First-principles data

At the r²SCAN+rVV10 level, ZnTl2SiTe4 (I-42m, No. 121) shows a hull distance of 0.0 meV atom⁻¹, an atomisation energy per atom of 3.00 eV per atom, a density of 6.95 g cm⁻³ and a ΔH_f (incl. SOC) of -0.304 eV per atom. According to v2-sregTM, Al2CS (P-4m2, No. 115) has a CBM effective mass of 0.28 mₑ. According to r²SCAN with HSE06 band edges, a substitutional Na impurity at the Hf site in monoclinic HfO2 (P21/c, No. 14) has an unpaired electron count at charge -1 of 0.00, an unpaired electron count at charge -2 of 1 and an unpaired electron count at charge -3 of 0.00. According to r²SCAN+rVV10, silver scandium selenide (AgSc5Se8) (F-43m, No. 216) has a rate of change of the band gap with pressure of -27.5 meV/GPa, a theoretical band gap volume deformation potential of 1.84 eV, a theoretical volume deformation potential of the minimum direct band gap of 1.84 eV and a bulk modulus (K) of 66.8 GPa. According to DFT (r2SCAN), Pd7Fe intermetallic (Fm-3m, No. 225) has a net magnetization of 0.8 μ_B/atom. According to DFT (r2SCAN), a substitutional Ag impurity at the Au site in nickel gold selenide (Ni2AuSe3) (P-3m1, No. 164) (1-in-6 replacement) has a unit cell dimension a of 7.023 angstrom, a c of 5.056 angstrom, an average bond length at the dopant site (6 nearest neighbors) of 2.812 angstrom and a relative change in volume per atom of 0.400 %. According to r²SCAN+rVV10, InBa2SbO (P21/m, No. 11) has a b-axis electron effective mass of 0.14 mₑ, a m_e* at 23° from [10−1] of 0.17 mₑ and an effective electron mass m*_e (∥ [101]) of 0.97 mₑ. According to DFT (r2SCAN), palladium platinum aluminum silicide (Pd3PtAl3Si) (R3, No. 146) has a plasma frequency of 4.40 eV, a Fermi velocity v_F (rms) of 7.08 ×10⁵ m/s, a ρλ of 19.0 ×10⁻¹⁶ Ω m², a minimum unscreened plasma frequency of 4.26 eV, a maximum plasma frequency of 4.66 eV and an electrical resistivity times electron mean free path (ρ·λ) for transport along the best axis of 16.8 ×10⁻¹⁶ Ω m².